Formula; Symmetry; Theory; Result
PuCu2Si2 (plutonium copper silicide); #139; DFT-PBEsol; cell volume (10 atoms) 153.3 Å³
Co-Al-Ga compound Co5Al2Ga4; #44; MACE-MPA-0 (machine-learned potential); "cell volume 277.4 Å³; number of formula units Z 2"
Ga2Ag2SeTe3; #5; DFT-PBEsol; "cell volume 453.8 Å³; number of formula units Z 2"
MoTiN2 (molybdenum titanium nitride); #123; PET-OMAD-S (machine-learned potential); cell volume (4 atoms) 38.29 Å³
WC-type vanadium nitride; -; DFT-PBE; cell volume (2 atoms) 17.36 Å³
Sr2NBr (strontium nitride bromide); #166; DFT-PBE; cell volume (hexagonal axes, Z = 3) 301.1 Å³
C54H58Si2; P-1; rVV10; cell volume (114 atoms) 1039 Å³
ThHfN2 (thorium hafnium nitride); #166; DFT-PBEsol; "cell volume (hexagonal axes) 164.6 Å³; number of formula units Z 3"
SnZnSSe; P3m1; r²SCAN+rVV10; "cell volume 204.7 Å³; number of atoms in the cell 8"
C16H12N8Te2; P-1; rVV10; "cell volume 425.5 Å³; number of formula units Z 1"
Ba2ZrTiO6 (barium zirconium titanium oxide); #38; DFT-PBE; "cell volume 282.8 Å³; number of formula units Z 2"
TiNb3Pd8; Immm; DFT-PBEsol; "cell volume 370.4 Å³; number of atoms in the cell 24"
SiO2 (silica); #63; DFT (r2SCAN); "cell volume 892.7 Å³; number of formula units Z 16"
Sr3Nb2O8 (strontium niobium oxide); #166; SG4; "cell volume (hexagonal axes, 39 atoms) 605.4 Å³; volume per atom 15.52 Å³"
Cd7Se3Te4; #160; DFT (r2SCAN); cell volume (hexagonal axes, Z = 3) 1366 Å³
Mg4HgS5; P-3m1; r²SCAN+rVV10; cell volume (20 atoms) 377.8 Å³
InSnTe2 (indium tin telluride); #166; r²SCAN+rVV10; "cell volume (hexagonal axes) 367.6 Å³; number of atoms in the cell 12"
AlGa5P2Sb4; #5; DFT-PBEsol; cell volume (24 atoms) 610.5 Å³
Pd-Pt-Al compound Pd2PtAl6; #164; DFT (r2SCAN); "cell volume (9 atoms) 154.2 Å³; volume per atom 17.13 Å³"
Au2CrO2 (gold chromium oxide); #164; hybrid DFT (HSE06); "cell volume 65.56 Å³; number of atoms in the cell 5"
type-I clathrate Ga3Ba4Si20; -; DFT (r2SCAN); "cell volume 1134 Å³; number of atoms in the cell 54; volume per atom 21.00 Å³"
AuBiOSe; #4; DFT (r2SCAN); cell volume (16 atoms) 361.4 Å³
La3FeC4; C2/m; DFT (r2SCAN); "cell volume 276.6 Å³; number of atoms in the cell 16; volume per atom 17.29 Å³"
Na-Cu-Bi compound Na2CuBi; #63; PET-MAD-S 1.6 (machine-learned potential); "cell volume 407.6 Å³; number of formula units Z 4"
GaVO4; Cmcm; MS-B86bl; cell volume (24 atoms) 286.2 Å³
scheelite-type sodium perrhenate; -; DFT-PBEsol; "cell volume (Z = 4) 334.4 Å³; volume per atom 13.94 Å³"
SnGe3SSe3; #107; BLYP; "cell volume (16 atoms) 428.4 Å³; volume per atom 26.78 Å³"
RhBaAsO6; #149; SevenNet-0+D3(BJ) (machine-learned potential); cell volume (9 atoms) 131.3 Å³
Y2Co3Al9; Cmcm; DFT (r2SCAN); "cell volume 868.6 Å³; number of atoms in the cell 56"
Au4Zn5; I4/mmm; DFT (r2SCAN); "cell volume 281.0 Å³; number of atoms in the cell 18"
CuNbP2 (copper niobium phosphide); #166; DFT-PBEsol; "cell volume (hexagonal axes, Z = 3) 175.7 Å³; volume per atom 14.64 Å³"
CuCoIn2Se5; P1; r²SCAN+rVV10; cell volume (Z = 8) 1659 Å³